{"formula": "BiMoO4", "sg": "Cmcm", "xc": "Boltzmann equation in r²SCAN", "remark": "without scattering by electrons; metallic, and in good metals electrons carry most of the heat; the lattice part leaves out scattering by electrons, so may be too high", "κL,max/κL,min (r2SCAN, 300 K)": 3.24, "κ_lat along the lowest-conductivity axis (T = 300 K, r²SCAN) [W/(m K)]": 2.15, "BTE-calculated mean phonon thermal conductivity κph at 300 K using the r²SCAN functional [W/(m K)]": 4.11}